## KAgTe (I4_1/amd)
GGA-PBE results
total spin moment per formula unit: 0.00 μB

## LiVO2F (Cc)
r2SCAN+rVV10 results
net moment: 1.0 μB/formula unit

## InCr2SbO8 (C2/c)
PBE+U results
remark: another spin order may be lower
net moment per formula unit: 4.00 μB

## La2Cu2Se3S (P21)
r2SCAN meta-GGA results
magnetic moment: 0.00 μB per formula unit

## KCa2Mo2O8(OH)·H2O (Cm)
r2SCAN meta-GGA results
magnetic moment per formula unit: 0.00 μB

## CoNiAl3 (R3m)
GGA-PBEsol results
remark: another spin order may be lower
total magnetic moment: 1.28 μB per formula unit

## Sr2CrO2Cl2 (I4/mmm)
r2SCAN-L results
remark: not the ground state
magnetic moment per formula unit: 4.00 μB

## KBF4 (F-43m)
HSE06 hybrid DFT results
total magnetic moment per formula unit: 0.00 μB

## Na2Ga2As2O7 (P-3)
r2SCAN+rVV10 results
net magnetic moment per formula unit: 0.00 μB

## Ni2Pt5Cu2 (C2/m)
r2SCAN meta-GGA results
magnetic moment: 3.22 μB per formula unit

## InAlSe3 (R3m)
r2SCAN+rVV10 results
magnetic moment: 0.00 μB/formula unit

## Sc5Sn3 (P6_3/mcm)
r2SCAN meta-GGA results
magnetic moment: 0.35 μB per formula unit

## Mn6Ga2C (Fm-3m)
r2SCAN meta-GGA results
magnetic moment: 0.00 μB/formula unit

## NaLi2FeO3 (P4_2/mnm)
r2SCAN meta-GGA results
total spin moment per formula unit: 0.00 μB

## Mn2IrRh2PtGa2 (P-4m2)
DFT-LDA results
remark: another spin order may be lower
magnetic moment: 8.82 μB/formula unit

## SrCaFe2O4 (I4/mmm)
HSE06 hybrid DFT results
remark: other calculations of this phase find no net moment
total spin moment per formula unit: 7.98 μB

## Zr6CuBi2 (P-62m)
r2SCAN+rVV10 results
magnetic moment: 0.00 μB/formula unit

## SrZnBr4 (I4_1/a)
r2SCAN meta-GGA results
total magnetic moment: 0.00 μB per formula unit

## YMnInO5 (Pnma)
r2SCAN+U results
total magnetic moment: 3.00 μB per formula unit

## SrScF5 (C2/c)
r2SCAN+rVV10 results
total spin moment: 0.00 μB/formula unit

## BaV2Nb2O9 (Cmc21)
PBE+U results
remark: another spin order may be lower
magnetic moment per formula unit: 4.00 μB

## Ba3Er4O9 (R3)
r2SCAN meta-GGA results
remark: 4f moments left out
net magnetic moment: 0.00 μB per formula unit

## FeBr2 (C2/m)
PBEsol+SOC results
remark: not the ground state
net moment per formula unit: 0.00 μB

## YHo3N4 (Pm-3m)
GGA-PBEsol results
remark: another spin order may be lower
net magnetic moment: 12.04 μB per formula unit